Computed values

Formula; Space group; System; Functional; Remark; Substitutional energy [eV]
Al2B4N5As; R3; Cd substituting for Al (site 2 of 2), 1 in 8; r2SCAN+D3(BJ); doubtful: it includes the strain energy of another functional's geometry; 5.75
cubic BAs; -; Au-for-B substitution, 1-in-27 replacement; r2SCAN+rVV10; -; 3.63
tetragonal LaCoIn5; P4/mmm; Pd-for-Co substitution, 1-in-4 replacement; r2SCAN+rVV10; doubtful: it includes the strain energy of another functional's geometry; -1.61
trigonal Zr2Ni12Si7; P-3; As-for-Si substitution (6-fold site), 1-in-14 replacement; r2SCAN+SOC; doubtful: it includes the strain energy of another functional's geometry; 0.38
Na2BiSbO4; C2; Cl substituting for O (3-fold site), 1 in 16; DFT-HSE06; doubtful: it includes the strain energy of another functional's geometry; 1.80
trigonal Sn2As2Se5; P-3m1; Br-for-Se substitution (next to 3 As), 1-in-20 replacement; r2SCAN+rVV10; doubtful: the cells may differ in a second way, such as a distortion that only some of them made, so their differences needn't come from the stated change; -0.09
orthorhombic La4Pt3Ag; Pmm2; Mg-for-Ag substitution, 1-in-4 replacement; DFT-PBEsol; -; 0.71
Ti6RuCo3Cu2; P4mm; Fe substituting for Ru, 1 in 4; PET-OMat-S (machine-learned potential); -; 0.60
rock-salt PbTe; Fm-3m; Ta substituting for Pb, 1 in 16; DFT (LDA); doubtful: it includes the strain energy of another functional's geometry; 2.86
CsK3Mg2Pb2; Pm; Li substituting for Mg, 1 in 8; DFT-r2SCAN; -; 0.29
orthorhombic NbSn5; Pmma; Ta-for-Nb substitution, 1-in-4 replacement; MACE-MPA-0 (machine-learned potential); doubtful: it relaxed to a cell whose proportions differ from the given one's by over 8%; 0.57
monoclinic AuCu7Sn8; P2/m; In-for-Sn substitution (site 3 of 3), 1-in-16 replacement; PET-MAD-S 1.6 (machine-learned potential); -; -0.10